BaSn2 (space group P-3m1, no. 164) by r²SCAN + SOC (remark: The undoped crystal's own electrons and holes change the coefficient by 10 μV/K or more up to 10¹⁹ per cm³ at 300 K, up to 10²⁰ at 600 K and up to 10²⁰ at 900 K, and the second set's often at heavier doping and lower temperature too. Those values, of which some even have their sign reversed, hang on the overlap, and on giving electrons and holes the same relaxation time. r2SCAN can close a real gap. HSE06 gives these bands no gap) → a-axis electrical conductivity per relaxation time σ/τ of the undoped material at room temperature 7.4 ×10¹⁸ per Ω m s, a-axis electrical conductivity per relaxation time σ/τ of the undoped material at 600 K 17 ×10¹⁸ per Ω m s, a-axis electrical conductivity per relaxation time σ/τ of the undoped material at 900 K 27 ×10¹⁸ per Ω m s, σ_cc/τ at zero doping and T = 300 K 2.8 ×10¹⁸ per Ω m s, σ_cc/τ at zero doping and T = 600 K 5.6 ×10¹⁸ per Ω m s, σ_cc/τ at zero doping and T = 900 K 9.2 ×10¹⁸ per Ω m s